First-principles data

* Sr2Ca2Mn3FeO12 (Pm): r2SCAN+U mean Bader basin volume (Sr) 14.4 Å³, mean Bader basin volume (Ca) 11.3 Å³, mean Bader basin volume (Mn) 6.6 Å³, mean Bader basin volume (Fe) 6.5 Å³, mean Bader basin volume (O) 11.6 Å³
* LaScSi (I4/mmm): DFT (r2SCAN) (remark: metallic, and in good metals electrons carry most of the heat) bulk over shear modulus 1.51, longitudinal sound speed 5.18 km/s, transverse sound speed 3.07 km/s, mean sound speed 3.40 km/s, Debye temperature 343 K, minimum lattice thermal conductivity 0.72 W/(m K)
* Ti12Sn3Sb (Pmmm): DFT (r2SCAN) magnetisation 0.54 T, spin polarisation at Fermi level -29 %
* MnP-type ZrTe (Pnma): DFT-PBEsol density of states within about 0.4 eV of the Fermi level 0.479 states/eV per atom